formula, symmetry, theory, result
Nb2SrBaO6, P4/mmm, PBEsol, conventional cell volume 132.3 Å³; number of formula units Z 1
hexagonal pentatantalum trisilicide, -, SevenNet-l3i5 (machine-learned potential), conventional cell volume (Z = 2) 259.3 Å³
Zn3MgO4, P-43m, r2SCAN, conventional cell volume 94.74 Å³; number of formula units Z 1
GaIn2NAs2, P3m1, MACE-MPA-0 (machine-learned potential), conventional cell volume 135.8 Å³; number of atoms in the cell 6
Ni6V2Ti, Immm, r2SCAN, conventional cell volume 206.5 Å³; number of atoms in the cell 18; volume per atom 11.47 Å³
NiLiNa2H6, Fm-3m, PBEsol, conventional cell volume (40 atoms) 351.6 Å³
Mo3Ge2, P-1, r2SCAN, conventional cell volume (Z = 16) 1209 Å³
Zn2SeTe, R-3m, PBE, conventional cell volume (hexagonal axes) 264.1 Å³; number of atoms in the cell 12
CuPdNbTi, P4mm, r2SCAN, conventional cell volume 61.12 Å³; number of formula units Z 1
ZnHgSe2, Pna21, MACE-MPA-0 (machine-learned potential), conventional cell volume 432.6 Å³; number of atoms in the cell 16
NiCaO2, P4/mmm, MACE-MPA-0 (machine-learned potential), conventional cell volume 48.27 Å³; number of formula units Z 1
WNb2TiC4, R3m, PET-OMAD-S (machine-learned potential), "conventional cell volume (hexagonal axes, 24 atoms) 252.8 Å³; volume per atom 10.53 Å³"
MgCdSn2P4, I-4, vdW-DF3-opt1, conventional cell volume 401.6 Å³; number of formula units Z 2
Ba24InSb7B8O24, P-3m1, r2SCAN, conventional cell volume 1599 Å³; number of atoms in the cell 64
ScKRbCsH6, F-43m, PBE, conventional cell volume (Z = 4) 800.2 Å³; volume per atom 20.00 Å³
GdBO3 (gadolinium orthoborate), P21/m, r2SCAN, conventional cell volume (10 atoms) 115.4 Å³